hexagonal NaCaLuH6 [P-6], -1.5% equibiaxial strain in (0001), other strain components zero by r²SCAN+SOC -> energy relative to the unstrained structure 1.954 meV per atom, mean in-plane stress σ∥ (positive = tensile) -2.002 GPa
w-BN, (11-20) in-plane biaxial strain of +0.5% by non-SCC DFTB (tight binding) -> energy relative to the unstrained structure 0.705 meV per atom, mean in-plane stress σ∥ (positive = tensile) 3.501 GPa
tetragonal ordered Al0.5Ga0.5Te [P4/nmm], (001) in-plane biaxial strain of -0.5% by r2SCAN -> energy relative to the unstrained structure 0.352 meV per atom, mean in-plane stress σ∥ (positive = tensile) -0.633 GPa
kotulskite (PdTe) [P63/mmc], +3.38% shear strain between [0001] and [1-100] by PET-MAD-S 1.6 (machine-learned potential) -> energy relative to the unstrained structure 0.916 meV per atom, τ_shear 0.356 GPa
half-Heusler TiIrSb, uniaxial strain ∥ [110]: +1.2% by r2SCAN -> energy relative to the unstrained structure 1.585 meV per atom, σ (uniaxial, tension positive) 2.323 GPa
hexagonal CaZnOS [P6_3mc], uniaxial strain ∥ [11-20]: -0.75% by SCAN+rVV10 -> energy relative to the unstrained structure 0.230 meV per atom, σ (uniaxial, tension positive) -0.825 GPa
orthorhombic Mg2ZnAs2 [Ibam], uniaxial strain ∥ [001]: -3% by TM -> energy relative to the unstrained structure 3.951 meV per atom, σ (uniaxial, tension positive) -2.225 GPa
trigonal Ga9NAs8 [P31m], (10-10) in-plane biaxial strain of +2.4% by GFN1-xTB (tight binding) -> energy relative to the unstrained structure 9.171 meV per atom, mean in-plane stress σ∥ (positive = tensile) 2.657 GPa
monoclinic Si2C3 [C2/m], uniaxially strained by +2% along [100], zero transverse strain by PET-MAD-S 1.6+D3(BJ) (machine-learned potential) -> energy relative to the unstrained structure 5.231 meV per atom, σ (uniaxial, tension positive) 8.187 GPa
tetragonal AgAlSiSe4 [I-4], uniaxial strain ∥ [001]: -2% by PET-OMAD-S (machine-learned potential) -> energy relative to the unstrained structure 0.926 meV per atom, σ (uniaxial, tension positive) -0.612 GPa
orthorhombic SnPtO4 [Cmmm], +1.5% equibiaxial strain in (100), other strain components zero by PBEsol -> energy relative to the unstrained structure 8.849 meV per atom, mean in-plane stress σ∥ (positive = tensile) 7.977 GPa
tetragonal LiO [P4_2/mnm], uniaxial strain ∥ [100]: -0.8% by r2SCAN -> energy relative to the unstrained structure -0.012 meV per atom, σ (uniaxial, tension positive) 0.044 GPa
trigonal TeP2O6F2 [P-3], (0001) in-plane biaxial strain of +2% by r²SCAN+D3(BJ) -> energy relative to the unstrained structure 1.125 meV per atom, mean in-plane stress σ∥ (positive = tensile) 0.894 GPa
rhombohedral ordered Mg0.5Cd0.5S [R3m], (0001) in-plane biaxial strain of -0.75% by PBEsol+D3(BJ) -> energy relative to the unstrained structure 0.814 meV per atom, mean in-plane stress σ∥ (positive = tensile) -0.752 GPa
orthorhombic Pb4SnS3Se2 [Imm2], -3% equibiaxial strain in (100), other strain components zero by rev-vdW-DF2 -> energy relative to the unstrained structure 20.38 meV per atom, mean in-plane stress σ∥ (positive = tensile) -4.116 GPa
HgZn3STe3 [R3m], +0.75% biaxial strain in the (0001) plane by PBEsol -> energy relative to the unstrained structure 0.756 meV per atom, mean in-plane stress σ∥ (positive = tensile) 0.668 GPa
rhombohedral Rb2Sn2O3 [R-3m], strained +2.4% in shear between [1-100] and [0001] by PBEsol -> energy relative to the unstrained structure 0.510 meV per atom, τ_shear 0.299 GPa
orthorhombic NiPt3Te4 [Fmmm], (001) in-plane biaxial strain of +3% by MACE-MPA-0 (machine-learned potential) -> energy relative to the unstrained structure 10.90 meV per atom, mean in-plane stress σ∥ (positive = tensile) 2.217 GPa
triclinic C4H20Cl6Ir2O6 [P-1], (001) in-plane biaxial strain of +0.8% by r²SCAN+D3(BJ)-ATM -> energy relative to the unstrained structure 0.088 meV per atom, mean in-plane stress σ∥ (positive = tensile) 0.185 GPa
Pb3SnSe3Te [Amm2], -3% biaxial strain in the (001) plane by r2SCAN -> energy relative to the unstrained structure 17.55 meV per atom, mean in-plane stress σ∥ (positive = tensile) -3.196 GPa
AuBiS2 [R-3m], +1.5% biaxial strain in the (0001) plane by PET-OMat-S (machine-learned potential) -> energy relative to the unstrained structure 1.758 meV per atom, mean in-plane stress σ∥ (positive = tensile) 0.634 GPa
tetragonal Bi2OS2 [P4/nmm], +3% equibiaxial strain in (001), other strain components zero by PET-MAD-S 1.6+D3(BJ) (machine-learned potential) -> energy relative to the unstrained structure 23.46 meV per atom, mean in-plane stress σ∥ (positive = tensile) 5.408 GPa
AlIn3P3Sb [Pm], +2.4% uniaxial strain along [100], other dimensions held by PET-MAD-S 1.6 (machine-learned potential) -> energy relative to the unstrained structure 4.184 meV per atom, σ (uniaxial, tension positive) 2.081 GPa
monoclinic ordered Sn0.1Si0.3Ge0.6 [Cm], strained +2.25% in shear between [010] and [100] by GFN1-xTB (tight binding) -> energy relative to the unstrained structure 1.043 meV per atom, τ_shear 0.611 GPa
rhombohedral Cs2Rb2BeAsP [R3m], +2.25% equibiaxial strain in (0001), other strain components zero by PBEsol -> energy relative to the unstrained structure 4.166 meV per atom, mean in-plane stress σ∥ (positive = tensile) 0.738 GPa
orthorhombic UGe2 [Cmmm], +4.5% equibiaxial strain in (100), other strain components zero by PET-OMat-S (machine-learned potential) -> energy relative to the unstrained structure 44.17 meV per atom, mean in-plane stress σ∥ (positive = tensile) 7.072 GPa